monoclinic BaSr7Mn3Ti5O24 [Cm, monoclinic] by r2SCAN+U -> mean electron effective mass 0.50 m_e
vacancy-ordered double perovskite Rb2ZrCl6 [Fm-3m], (111) surface, ending in RbCl3 over Zr, from the bulk band edges by HSE06 -> surface electron affinity 2.88 eV